{"compound": "cubic inverse perovskite Sr3GeO", "method": "r2SCAN+rVV10", "formation energy relative to the convex hull [meV atom⁻¹]": 13, "energy of cohesion [eV per atom]": 4.17, "crystallographic density D_x [g/cm^3]": 4.61}
{"compound": "HfCr2MgS6", "space_group": "R3, #146", "method": "r2SCAN + SOC", "spin magnetization μ₀M [T]": 0.37}
{"compound": "GdTi0.25Al0.75O3", "space_group": "Pnma, #62", "system": "chemically disordered alloy", "method": "r2SCAN+U", "mean magnitude of m_s(Gd) inside atomic spheres [μB]": 6.85, "mean magnitude of m_s(Ti) inside atomic spheres [μB]": 0.64}
{"compound": "GaAuCa2", "space_group": "P4/mmm, #123", "method": "PBEsol", "cell length a [angstrom]": 3.569, "unit cell dimension c [angstrom]": 7.300, "crystallographic density D_x [g/cm^3]": 6.193, "mean nearest-neighbour distance [angstrom]": 3.099, "shortest interatomic distance d_min [angstrom]": 3.082}
{"compound": "YAuSe2", "space_group": "Pc", "method": "HSE06", "calculated E_gap [eV]": 1.09}
{"compound": "Pb3STeSe", "space_group": "C2/m, #12", "method": "AM05", "calculated minimum vertical band gap [eV]": 0.465}
{"compound": "ZnHg2MgTe4", "space_group": "R3m, #160", "system": "(11-20)-oriented surface, 6.8-Å-thick slab", "method": "PBEsol", "surface electron affinity [eV]": 3.84}
{"compound": "sulfur(IV) oxide", "space_group": "P21, #4", "system": "at a pressure of 1.5 GPa", "method": "CAM-B3LYP", "calculated minimum vertical band gap [eV]": 7.975}
{"compound": "PrPdIn", "space_group": "P-62m", "method": "r2SCAN", "stiffness coefficient c11 [GPa]": 114, "stiffness coefficient c12 [GPa]": 63.7, "stiffness coefficient c13 [GPa]": 77.8, "stiffness coefficient c33 [GPa]": 96.9, "stiffness coefficient c44 [GPa]": 40.7}
{"compound": "PrFe(CN)6·4H2O", "space_group": "Cmcm", "method": "r2SCAN+rVV10", "net moment of the non-4f electrons [μB per formula unit]": 0.00}
{"compound": "RhSbSe", "space_group": "P213", "method": "r2SCAN", "effective mass of electrons [m₀]": 1.90}
{"compound": "Mo3Sr4LiO12", "space_group": "Im-3m, #229", "method": "r2SCAN+U shifted to the HSE06 gap", "refractive index in the long-wavelength limit": 2.37, "high-frequency relative permittivity": 5.64, "index of refraction at 589 nm": 2.88, "direct absorption edge (α = 1 μm⁻¹) [eV]": 2.29, "calculated E_onset − E_g [eV]": 0.74, "direct absorption edge (α = 10 μm⁻¹) [eV]": 2.34}
{"compound": "Lu3C2", "space_group": "P-3m1, #164", "method": "PET-MAD-S 1.6 (machine-learned potential)", "average volume per atom [Å3/atom]": 18.4}
{"compound": "La2MgTiO6", "space_group": "P21/c", "method": "r2SCAN+U", "crystallographic density D_x [g/cm^3]": 6.05, "energy above the lowest-energy combination of other phases [meV atom⁻¹]": -32}
{"compound": "CrO(PO4)", "space_group": "Pnma", "method": "HSE06", "calculated E_gap [eV]": 3.20}
{"compound": "ordered Sn0.125Ge0.875", "space_group": "P-43m, #215", "system": "(111)-oriented surface, 3 Ge termination above Ge and, on the other side, SnGe3 termination above Ge", "method": "r2SCAN", "avg. surface energy γ_s [J/m2]": 1.12, "mean surface stress (f_xx + f_yy)/2 (tension positive) [N/m]": 0.2}